Simulation summary

[PBE+U] monoclinic Co2O3 [C2/m, monoclinic]: density = 5.76 g/cm³, states at Fermi level = 0.40 per eV per atom [experimental value: Co2O3 (phase not stated): density 5.18 g/cm³ (given as specific gravity)]
[mBJ] M'-O4TaY [P2/c, monoclinic]: electron effective mass = 1.96 m_e
[vdW-DF-cx] monoclinic ordered Zr0.5Hf0.5Si [P2_1/m, monoclinic] (remark: doubtful: it includes the strain energy of another functional's geometry): formation energy = -0.94 eV/atom
[r²SCAN] orthorhombic LuSi [Pnma, orthorhombic]: density = 8.51 g/cm³, energy above competing phases = -80 meV/atom, cohesive energy = 5.35 eV/atom, states at Fermi level = 0.39 per eV per atom [experimental value: LuSi (Cmcm): density 8.461 g/cm³ (X-ray)]
[r²SCAN] orthorhombic Al2CdMgZr6 [Cmmm, orthorhombic]: magnetic moment = 0.00 μB/atom
[PET-OMAD-S (machine-learned potential)] cubic AgMo3 [Pm-3m, cubic]: bulk modulus = 231 GPa
[r²SCAN] rhombohedral InO2Tl [R-3m, rhombohedral]: density-of-states mass of the electrons = 0.60 mₑ, electron mass in the lightest direction = 0.25 mₑ, electron mass in the heaviest direction = 0.33 mₑ, density-of-states mass of the holes = 3.01 mₑ, hole mass in the lightest direction = 0.49 mₑ, hole mass in the heaviest direction = 0.88 mₑ
[r²SCAN] tetragonal Be5CoNi2 [P4/mmm, tetragonal]: density = 5.45 g/cm³, energy above competing phases = 19 meV/atom, cohesive energy = 4.45 eV/atom, states at Fermi level = 0.28 per eV per atom
[VASP (PBEsol with hybrid band edges)] ZnTe–10% CdTe solid solution with 10^17.3 cm⁻³ Li doping, grown at 1000 °C (anion share 1): log10 of the holes per cm³ = 17.91, log10 of the compensating charge per cm³ = 16.13, log10 of the solubility per cm³ = 21.12, supersaturation = -0.942 eV
[r²SCAN] cubic AlBaO6RuSr [F-43m, cubic]: largest atomic moment = 1.49 μB, magnetisation = 0.00 T, lead of parallel spins over the best other order = -66 meV per magnetic atom
[r²SCAN] monoclinic BGa3H16Li4 [Pm, monoclinic]: density = 1.80 g/cm³, energy above competing phases = 23 meV/atom, cohesive energy = 2.62 eV/atom
[r²SCAN+rVV10] monoclinic Cl6Li3Sc [C2, monoclinic]: density = 2.29 g/cm³, energy above competing phases = 1 meV/atom, cohesive energy = 3.97 eV/atom